Compound & Space group & Theory & Excess enthalpy over a mechanical mixture of P31m InGa$_{5}$N$_{6}$ and P31m InAl$_{5}$N$_{6}$ [meV atom⁻¹] \\
\hline
InAl$_{3}$Ga$_{2}$N$_{6}$ & No. 8 & LDA & -5.662 \\